We ran r2SCAN+rVV10 on SeS in C2 and found that its EFG tensor eigenvalue Vzz for Se is -58.3 ×10²¹ V/m², its electric field gradient asymmetry η at the selenium nucleus is 0.46, its EFG tensor eigenvalue Vzz for S is -24.8 ×10²¹ V/m², its electric field gradient asymmetry η at the sulfur nucleus is 0.63, its magnitude of the S quadrupole coupling constant is 41.7 MHz and its highest-frequency S NQR line is 22.2 MHz. When K2Zr2O5 in Pnna is calculated with r2SCAN meta-GGA, the EFG tensor eigenvalue Vzz for K is -4.52 ×10²¹ V/m², the electric field gradient asymmetry η at the potassium nucleus is 0.04, the magnitude of the K quadrupole coupling constant is 6.59 MHz, the highest-frequency K NQR line is 3.29 MHz, the EFG tensor eigenvalue Vzz for Zr is -4.62 ×10²¹ V/m² and the electric field gradient asymmetry η at the zirconium nucleus is 0.42. We ran r2SCAN+rVV10 on triclinic MgB₃O₃(OH)₅·5H₂O in P-1, No. 2 and found that its EFG tensor eigenvalue Vzz for Mg is -0.88 ×10²¹ V/m², its electric field gradient asymmetry η at the magnesium nucleus is 0.59, its magnitude of the Mg quadrupole coupling constant is 4.24 MHz and its highest-frequency Mg NQR line is 1.20 MHz. When hexagonal Ga₅O₇(OH) in P6₃mc, No. 186 is calculated with r2SCAN meta-GGA, the EFG tensor eigenvalue Vzz for H is 3.73 ×10²¹ V/m², the electric field gradient asymmetry η at the hydrogen nucleus is 0.00, the magnitude of the H quadrupole coupling constant is 0.258 MHz and the highest-frequency H NQR line is 0.193 MHz. We ran r2SCAN+U on gillespite-type SrCrSi₄O₁₀ and found that its EFG tensor eigenvalue Vzz for Sr is 0.23 ×10²¹ V/m², its electric field gradient asymmetry η at the strontium nucleus is 0.00, its magnitude of the Sr quadrupole coupling constant is 1.73 MHz, its highest-frequency Sr NQR line is 0.288 MHz, its EFG tensor eigenvalue Vzz for Cr is 6.61 ×10²¹ V/m² and its electric field gradient asymmetry η at the chromium nucleus is 0.00. When tetragonal Y₂Re₃Si₅ in P4/mnc, No. 128 is calculated with r2SCAN meta-GGA, the EFG tensor eigenvalue Vzz for Y is 6.68 ×10²¹ V/m² and the electric field gradient asymmetry η at the yttrium nucleus is 0.26. When monoclinic YTiNbO₆ in P2₁/c, No. 14 is calculated with r2SCAN meta-GGA, the EFG tensor eigenvalue Vzz for Nb is 7.71 ×10²¹ V/m², the electric field gradient asymmetry η at the niobium nucleus is 0.90, the magnitude of the Nb quadrupole coupling constant is 59.7 MHz and the highest-frequency Nb NQR line is 9.26 MHz. When TmCu2Si2 in I4/mmm is calculated with r2SCAN meta-GGA, the EFG tensor eigenvalue Vzz for Cu is -1.29 ×10²¹ V/m², the electric field gradient asymmetry η at the copper nucleus is 0.00, the magnitude of the Cu quadrupole coupling constant is 6.85 MHz, the highest-frequency Cu NQR line is 3.42 MHz, the EFG tensor eigenvalue Vzz for Si is 0.89 ×10²¹ V/m² and the electric field gradient asymmetry η at the silicon nucleus is 0.00. We ran r2SCAN+U on monoclinic TlUCl₆ in C2/m, No. 12 and found that its EFG tensor eigenvalue Vzz for Tl is 5.72 ×10²¹ V/m² and its electric field gradient asymmetry η at the thallium nucleus is 0.58. When tetragonal Cs₂Cu₂TiS₄ in P4₂/mcm, No. 132 is calculated with r2SCAN+rVV10, the EFG tensor eigenvalue Vzz for S is 5.14 ×10²¹ V/m², the electric field gradient asymmetry η at the sulfur nucleus is 0.51, the magnitude of the S quadrupole coupling constant is 8.62 MHz and the highest-frequency S NQR line is 4.49 MHz. When orthorhombic Lu₂CoB₆ in Pbam, No. 55 is calculated with r2SCAN meta-GGA, the EFG tensor eigenvalue Vzz for Co is 4.12 ×10²¹ V/m², the electric field gradient asymmetry η at the cobalt nucleus is 0.22, the magnitude of the Co quadrupole coupling constant is 41.9 MHz and the highest-frequency Co NQR line is 8.93 MHz. We ran r2SCAN meta-GGA on rhombohedral Mn₄SbSe₈ in R-3m, No. 166 and found that its EFG tensor eigenvalue Vzz for Sb is -0.81 ×10²¹ V/m², its electric field gradient asymmetry η at the antimony nucleus is 0.00, its magnitude of the Sb quadrupole coupling constant is 10.6 MHz and its highest-frequency Sb NQR line is 3.17 MHz. We ran r2SCAN meta-GGA on monoclinic Li₄RuTcO₆ in C2, No. 5 and found that its EFG tensor eigenvalue Vzz for Ru is 16.0 ×10²¹ V/m², its electric field gradient asymmetry η at the ruthenium nucleus is 0.11, its magnitude of the Ru quadrupole coupling constant is 178 MHz, its highest-frequency Ru NQR line is 53.4 MHz, its EFG tensor eigenvalue Vzz for Tc is -4.53 ×10²¹ V/m² and its electric field gradient asymmetry η at the technetium nucleus is 0.87. When tetragonal Sc₃AgIn₂ in P4/mmm, No. 123 is calculated with r2SCAN meta-GGA, the EFG tensor eigenvalue Vzz for Ag is 5.24 ×10²¹ V/m², the electric field gradient asymmetry η at the silver nucleus is 0.00, the EFG tensor eigenvalue Vzz for In is -9.33 ×10²¹ V/m², the electric field gradient asymmetry η at the indium nucleus is 0.00, the magnitude of the In quadrupole coupling constant is 174 MHz and the highest-frequency In NQR line is 29.0 MHz. We ran r2SCAN+rVV10 on CsAgThTe3 in Cmcm and found that its EFG tensor eigenvalue Vzz for Th is 8.30 ×10²¹ V/m², its electric field gradient asymmetry η at the thorium nucleus is 0.19, its magnitude of the Th quadrupole coupling constant is 624 MHz and its highest-frequency Th NQR line is 186 MHz. When tetragonal lanthanum chromate(V) in I4₁/amd, No. 141 is calculated with r2SCAN+U, the EFG tensor eigenvalue Vzz for La is -0.34 ×10²¹ V/m², the electric field gradient asymmetry η at the lanthanum nucleus is 0.00, the magnitude of the La quadrupole coupling constant is 1.68 MHz, the highest-frequency La NQR line is 0.359 MHz, the EFG tensor eigenvalue Vzz for Cr is 5.60 ×10²¹ V/m² and the electric field gradient asymmetry η at the chromium nucleus is 0.00. We ran r2SCAN meta-GGA on BaCaGa2Si2 in P63/mmc and found that its EFG tensor eigenvalue Vzz for Si is -0.96 ×10²¹ V/m² and its electric field gradient asymmetry η at the silicon nucleus is 0.00. We ran r2SCAN meta-GGA on rhombohedral Zr₂CN in R-3m, No. 166 and found that its EFG tensor eigenvalue Vzz for N is -0.40 ×10²¹ V/m², its electric field gradient asymmetry η at the nitrogen nucleus is 0.00, its magnitude of the N quadrupole coupling constant is 0.198 MHz and its highest-frequency N NQR line is 0.148 MHz. We ran r2SCAN+U on Ba2CoF6 in C2/m and found that its EFG tensor eigenvalue Vzz for Ba is 5.62 ×10²¹ V/m², its electric field gradient asymmetry η at the barium nucleus is 0.69, its magnitude of the Ba quadrupole coupling constant is 32.1 MHz, its highest-frequency Ba NQR line is 17.3 MHz, its EFG tensor eigenvalue Vzz for Co is 11.0 ×10²¹ V/m² and its electric field gradient asymmetry η at the cobalt nucleus is 0.01. We ran r2SCAN meta-GGA on Ag4PdF5 in I4/m and found that its EFG tensor eigenvalue Vzz for Ag is 4.61 ×10²¹ V/m² and its electric field gradient asymmetry η at the silver nucleus is 0.46. When tetragonal Ti₅NiZn₄ in P4/mmm, No. 123 is calculated with r2SCAN meta-GGA, the EFG tensor eigenvalue Vzz for Ni is -2.62 ×10²¹ V/m², the electric field gradient asymmetry η at the nickel nucleus is 0.00, the magnitude of the Ni quadrupole coupling constant is 10.3 MHz and the highest-frequency Ni NQR line is 5.13 MHz. When zeta-MnZn₁₃ is calculated with r2SCAN meta-GGA, the EFG tensor eigenvalue Vzz for Mn is -1.53 ×10²¹ V/m², the electric field gradient asymmetry η at the manganese nucleus is 0.26, the magnitude of the Mn quadrupole coupling constant is 12.2 MHz and the highest-frequency Mn NQR line is 3.61 MHz. When Mg3Ni8Sn in R3m is calculated with r2SCAN meta-GGA, the EFG tensor eigenvalue Vzz for Sn is 1.60 ×10²¹ V/m² and the electric field gradient asymmetry η at the tin nucleus is 0.00. When K3Co2H9 in P63/mmc is calculated with r2SCAN meta-GGA, the EFG tensor eigenvalue Vzz for Co is 0.137 ×10²¹ V/m², the electric field gradient asymmetry η at the cobalt nucleus is 0.00, the magnitude of the Co quadrupole coupling constant is 1.40 MHz and the highest-frequency Co NQR line is 0.299 MHz.